First-principles data

With r2SCAN+rVV10, we obtain for non-crystalline (HfO₂)₀.₇₂₁(Ta₂O₅)₀.₀₉₃(ZrO₂)₀.₁₈₆ (remark: a learned potential made the glass) a vibrational contribution to the entropy at 300 K of 2.42 k_B per atom and an E_ZPE of 68.5 meV atom⁻¹. Calculations on CuZr4Se8 in F-43m with r2SCAN yield a formation energy relative to the convex hull of 25 meV atom⁻¹, a cohesive energy per atom of 5.04 eV/atom, a D(EF) of 0.31 per eV per atom, a γ_band of 9.6 mJ/(mol K²) and a calculated density of 5.47 g/cm^3. With r2SCAN, we obtain for orthorhombic GaSn in Cmcm a formation energy relative to the convex hull of 142 meV atom⁻¹, a cohesive energy per atom of 2.91 eV/atom, a D(EF) of 0.44 per eV per atom, a γ_band of 2.08 mJ/(mol K²), a calculated density of 6.74 g/cm^3 and a formation energy E_f calculated with spin–orbit coupling (SOC) of 0.144 eV/atom. Calculations on orthorhombic NbNiB₂ in Pnma with r2SCAN, harmonic, at constant volume yield a harmonic heat capacity CV at 298 K (r2SCAN) of 72.0 J/(mol K). Calculations on trigonal Pd₄PtAu₇ in P3̄m1 with r2SCAN yield a formation energy relative to the convex hull of 46 meV atom⁻¹, a cohesive energy per atom of 3.89 eV/atom, a D(EF) of 0.49 per eV per atom, a γ_band of 13.9 mJ/(mol K²), a calculated density of 16.85 g/cm^3 and a formation energy E_f calculated with spin–orbit coupling (SOC) of -0.060 eV/atom. With r2SCAN, we obtain for hexagonal ordered Sc₅As₁.₅P₁.₅ in P6̄2m a formation energy relative to the convex hull of 22 meV atom⁻¹, a cohesive energy per atom of 4.96 eV/atom, a D(EF) of 0.67 per eV per atom, a γ_band of 12.56 mJ/(mol K²) and a calculated density of 4.26 g/cm^3. With PBEsol+DMFT, we obtain for monoclinic Ni₃Pd₃InSn in Pm (-1% biaxial strain parallel to (010)) a γ of 14.968 mJ/(mol K²). Calculations on orthorhombic BiAlRuTe₅ in Pmn2₁ with PET-MAD, harmonic, on a structure that the potential relaxed and DFT didn't yield an ω_upper/ω_lower of the lowest phonon gap (MLIP, 1 if none) of 1, a ZPE (MLIP) of 25.1 meV atom⁻¹ and a vibrational entropy at 298 K from a machine-learning potential of 327.2 J/(mol K).